First-principles data

| compound | symmetry | functional | result |
|---|---|---|---|
| Al2Fe8Si | #12 | r2SCAN+DMFT at 600 K with a fixed double counting | resistivity's change with a tenth of the assumed scattering rate 3 %; paramagnet's power factor at 600 K by DMFT 0.6 μW/(cm K²); paramagnet's electronic thermal conductivity at 600 K by DMFT 9.3 W/(m K) |
| Ga6Co5 | #71 | r2SCAN+DMFT at 600 K with a fixed double counting | resistivity's change with a tenth of the assumed scattering rate 83 % |